HSEsol predicts that La15CuO24 [C2] has a cell volume V of 1419 Å³ and a number of atoms in the cell of 80.
MACE-MPA-0+D3(BJ) (machine-learned potential) gives silver antimony telluride [Pnma, no. 62] a cell volume V of 493.9 Å³, a number of formula units Z of 4 and a volume per atom of 30.87 Å³.